Simulation summary

orthorhombic ordered In0.75Al0.25As (#38) by HISS → volume 26 Å³ per atom
tetragonal Au2CuPbTe4 (#121) by rMS-RPBEl (remark: doubtful: it includes the strain energy of another functional's geometry) → formation energy -0.1 eV per atom
orthorhombic NbMoCuAl5 (#25) by DFT-LDA (remark: doubtful: it includes the strain energy of another functional's geometry) → formation energy -0.3 eV per atom
tetragonal LaAuO (#129), CB electrons by r²SCAN + spin-orbit coupling (remark: The undoped crystal's own electrons and holes change the coefficient by 10 μV/K or more up to 10¹⁹ per cm³ at 600 K and up to 10¹⁹ at 900 K, and the second set's often at heavier doping and lower temperature too. Those values hang on the gap, and on giving electrons and holes the same relaxation time. r2SCAN usually makes a gap too narrow. HSE06 gives these bands a gap of 0.34 eV) → Seebeck coefficient at 900 K (doping 1e+18 per cm³) -167 μV/K, Seebeck coefficient at 900 K (doping 1e+19 per cm³) -242 μV/K, Seebeck coefficient at 900 K (doping 1e+20 per cm³) -227 μV/K, Seebeck coefficient at 900 K (doping 1e+21 per cm³) -56 μV/K
monoclinic LiSr2ReN4 (#11) by HSE06 hybrid DFT → calculated least direct gap 2.86 eV
Yb6NbO12 (R-3) by MACE-MPA-0 (machine-learned potential) → lowest optical phonon at the zone centre (negative if imaginary) 69.05 cm⁻¹
orthorhombic TiTeO4 (#33) by r²SCANh, of the electrons alone, at long wavelengths → birefringence 0.106, refractive index 2.405
monoclinic MgZn2Se3 (#9), Se_{Zn}, 4a site at (0.0, 0.42, 0.0) by HSE06 hybrid DFT → transition level above valence band (+2/+1) 0.31 eV, transition level below conduction band (+2/+1) 2.47 eV, transition level above valence band (+1/0) 0.64 eV, transition level below conduction band (+1/0) 2.14 eV, transition level above valence band (0/-1) 1.95 eV, transition level below conduction band (0/-1) 0.83 eV
Rb2Pb(SeO4)2 (R-3m) by r2SCAN meta-GGA → electrons per atom (filled shells, Se 4p) 1.4, band centre from the valence band top (filled shells, Se 4p) -5.16 eV, electrons per atom (filled shells, O 2p) 4.9, band centre from the valence band top (filled shells, O 2p) -2.15 eV
monoclinic MnNb2Te4 (#12) by r2SCAN meta-GGA → states at Fermi level with spin-orbit coupling 0.32 per eV per atom
(010) orthorhombic PtAg surface (#59), t_film = 7.1 Å by rMS-RPBEl (remark: doubtful: it includes the strain energy of another functional's geometry) → surface energy 1.1 J/m²
tetragonal AlInAs2(001) [zincblende (100)]/cubic CuBr(100) heterostructure, coincidence cell 2 by r²SCAN+rVV10 (remark: not checked against measurements) → valence offset (film less substrate) -0.64 eV, conduction offset (film less substrate) -0.37 eV
Sc2Te2S (R-3m) by vdW-DF2 → shear modulus (Hill average) 15.08 GPa, Young's modulus (Hill average) 38.21 GPa, elastic constant C11 73.71 GPa, elastic constant C12 23.18 GPa, elastic constant C13 9.82 GPa
chalcopyrite BeSnAs2 (#122), Sn_{As}, under the most favorable growth conditions for the defect by r²SCAN with HSE06 band edges → formation energy with Fermi level at valence band top (charge +2) 2.09 eV, formation energy with Fermi level at valence band top (charge +1) 1.25 eV, formation energy with Fermi level at valence band top (charge 0) 1.31 eV, formation energy with Fermi level at valence band top (charge -1) 1.82 eV
monoclinic Cs2AgF8 (#12) by r2SCAN meta-GGA → electron mass (at 12° from the normal to the bc plane) 2.2 m_e, electron mass (along b) 5.2 m_e, electron mass (at 12° from c) 13 m_e
LuMnO3 (Pnma), at 300 K by r²SCAN+U → median free path (heat carriers) 18 nm, median speed (heat carriers) 2.6 km/s, median lifetime (heat carriers) 7.7 ps
orthorhombic MgBr2·H2O (#62) by r²SCAN+rVV10 → quadrupole coupling size (O) 9.83 MHz, highest NQR line (O) 2.75 MHz
orthorhombic Fe2CoSi (#71) by r2SCAN meta-GGA → electrons per atom (filled shells, Fe 3d) 6.8, band centre from the Fermi level (filled shells, Fe 3d) -2.79 eV, electrons per atom (filled shells, Co 3d) 7.9, band centre from the Fermi level (filled shells, Co 3d) -2.59 eV, electrons per atom (filled shells, Si 3p) 3.1, band centre from the Fermi level (filled shells, Si 3p) -4.95 eV
PbHfBr6 (C2/m) by r²SCAN shifted to the HSE06 gap + spin-orbit coupling → refractive index at long wavelengths 2.15, electronic permittivity 4.63, refractive index at 589 nm 2.28, birefringence at long wavelengths 0.178, birefringence at 589 nm 0.247, Abbe number 11
triclinic C18H18Cu3N18Na2O6 (#2) by r²SCAN+rVV10 → shear modulus 6.3 GPa, Young's modulus 16.5 GPa, Poisson ratio 0.31, density 1.96 g/cm³, hydrostatic bulk modulus 13.2 GPa, universal anisotropy index 4.3
monoclinic AuNb(PO4)2 (#12), CB electrons by r²SCAN + spin-orbit coupling → highest power factor over relaxation time (300 K) 8.6 ×10¹⁰ W/(m K² s), highest power factor over relaxation time (600 K) 27 ×10¹⁰ W/(m K² s), highest power factor over relaxation time (900 K) 39 ×10¹⁰ W/(m K² s)
RaIr2O6 (P-31m) by HSE06 hybrid DFT → sizes of the largest moments within atomic spheres (Ir) 0.71 μB
YbOsO3 (Cmcm) by r2SCAN meta-GGA → electrons per atom (filled shells, O 2p) 4.9, band centre from the Fermi level (filled shells, O 2p) -5.54 eV
W2Ni3Si Laves phase by r2SCAN meta-GGA → magnetisation 0.25 T, spin polarisation at Fermi level -14 %
orthorhombic BaTm2ZnO5 (#62) by r2SCAN meta-GGA → highest polar longitudinal frequency 616 cm-1
trigonal LiSrCuF6 (#149) by r2SCAN meta-GGA → field gradient's asymmetry (Cu) 0.00, quadrupole coupling size (Cu) 1.41 MHz, highest NQR line (Cu) 0.705 MHz, field gradient Vzz (F) 12.0 ×10²¹ V/m², field gradient's asymmetry (F) 0.17
orthorhombic CaMgAuGa (#38) by r2SCAN meta-GGA → formation energy -0.6 eV per atom
enargite-type copper(I) tetrathiophosphate, S_{i} by r²SCAN with HSE06 band edges (remark: further charges may be stable) → emission width at 300 K (hole capture at charge -1) 0.25 eV
MgHgSn2As4 (I-4), Li on Mg's site, in the growth that favours it most by r²SCAN+rVV10 with HSE06 band edges → formation energy with Fermi level at valence band top (charge 0) 0.81 eV, formation energy with Fermi level at valence band top (charge -1) 0.82 eV
FeNi9Cu2 (P4/mmm), +2.4% uniaxial strain along [001] by BLYP → net magnetic moment 0.6 μB per atom
monoclinic Li2ZnGeS4 (#7) by r2SCAN meta-GGA (remark: signs depend on the cell's orientation) → ions' part of the Pockels coefficient (r11) -0.28 pm/V, ions' part of the Pockels coefficient (r21) 0.08 pm/V, ions' part of the Pockels coefficient (r62) 0.08 pm/V, ions' part of the Pockels coefficient (r53) -0.02 pm/V, ions' part of the Pockels coefficient (r31) 0.06 pm/V, ions' part of the Pockels coefficient (r13) -0.26 pm/V
trigonal CoCrTeO6 (#163) by HSE06 hybrid DFT → calculated least direct gap 1.09 eV